Simulation summary

manganese selenide (R-3m) | BLYP | volume of the conventional unit cell (hexagonal axes) 125.7 Å³ | number of atoms in the cell 6 | volume per atom 20.95 Å³
fluorite-type PtAl2 (Fm-3m) | r2SCAN-L | unit cell volume 206.2 Å³ | number of formula units Z 4
F6 Fr1 Pt1 (R-3m) | GGA-PBEsol (remark: doubtful: two programs disagree under PBEsol) | cell volume (hexagonal axes) 463.7 Å³ | number of atoms in the cell 24
Zn2Si (Immm) | HISS | conventional cell volume (6 atoms) 91.95 Å³
B3 In1 N1 P3 (Pm) | GGA-PBEsol | volume of the conventional unit cell (Z = 1) 104.9 Å³
Pb3SnS4 (P4/mmm) | GGA-PBEsol | unit-cell volume 201.9 Å³ | number of atoms in the cell 8 | volume per atom 25.24 Å³
hexalithium uranate (R-3) | HSE06 | cell volume (hexagonal axes) 443.3 Å³ | number of formula units Z 3
Cd2 S1 Se2 Zn1 (Cm) | GGA-PBE | cell volume (Z = 2) 316.1 Å³
Cs2CN2 (C2/m) | r²SCAN | unit cell volume 242.0 Å³ | number of atoms in the cell 10 | volume per atom 24.20 Å³
NbMo7 (Cmmm) | GGA-PBEsol | volume of the conventional unit cell (16 atoms) 248.9 Å³
Hg4 Mg1 Se2 Te3 (R3m) | AM05 | cell volume (hexagonal axes) 973.9 Å³ | number of formula units Z 3
B12 Cu1 Li1 Si2 (R3m) | r²SCAN | volume of the unit cell (hexagonal axes) 421.0 Å³ | number of atoms in the cell 48
strontium yttrium oxide (Cmcm) | GGA-PBE | unit cell volume (28 atoms) 423.4 Å³
As2 Rb1 Rh2 (I4/mmm) | r²SCAN | volume of the conventional unit cell (Z = 2) 226.2 Å³ | volume per atom 22.62 Å³
potassium red bronze (KMo3O9) | r2SCAN+D3 | cell volume V (52 atoms) 694.2 Å³
Nb3Sb2S6 (P63/mcm) | r²SCAN | conventional cell volume 488.8 Å³ | number of atoms in the cell 22 | volume per atom 22.22 Å³